Compound, Symmetry, Case, Functional, Remark, Electron effective mass m* [m_0]
CsSn₂F₅, I4/mmm, -, DFT-r2SCAN, doubtful, 0.43
K₄Mo₅O₁₅(SeO₃)₂·2H₂O, C2, -, DFT-r2SCAN, -, 38.00
C₅H₅NO₃S, P2₁/c, -, r2SCAN+D3(BJ), -, 2.18
C₆H₈FeN₈O₂S₂, C2/c, -, r2SCAN+rVV10, -, 13.00
Tl₂PbBr₂I₂, C2/m, -, DFT-r2SCAN, -, 0.49
Ba₃Lu₄O₉, R32, -, r2SCAN+D3(BJ), -, 0.60
Ba₃GeSe₅, Pnma, -, r2SCAN+rVV10, -, 0.92
Al₃InP₄S₁₂Se₄, P1, -, DFT-r2SCAN, -, 0.86
YAgSnS₃, Pnma, -, DFT-r2SCAN, -, 1.20
CoCr₃(PO₄)₄, Pm, -, r2SCAN+U, -, 27.00
ordered Mg₀.₆Hg₀.₄S, I4̄m2, -, DFT-HSE06, -, 0.24
Li₃Er₃SnS₈, R3̄m, -, DFT-r2SCAN, -, 0.33
Tl₃B₃Se₁₀, P1̄, -, DFT-r2SCAN, -, 1.00
TlCo2CrCl8, R-3, -, r2SCAN+U+rVV10, -, 4.20
RbLiRhF₆, P312, -, DFT-r2SCAN, -, 18.00
CsRb2AlAs2, Ibam, -, r2SCAN+rVV10, -, 0.23
Tl2ScGaCl6, R-3, -, r2SCAN+rVV10, -, 1.20
K4NiP2S8, P-1, -, r2SCAN+rVV10, -, 4.00
BaSr(CN2)I2, Cm, -, r2SCAN+rVV10, -, 0.84
NiTcF₆, R3̄, -, r2SCAN+U, -, 15.00
Pb₂CdI₆, P3̄1m, -, r2SCAN+rVV10, -, 0.65
Rb₂HgPb, Cmcm, -, DFT-r2SCAN, -, 0.63
CsAuS, Cmcm, -, r2SCAN+rVV10, -, 0.55
N (nitrogen), P1̄, under 3 GPa, r2SCAN+D3(BJ), -, 1.03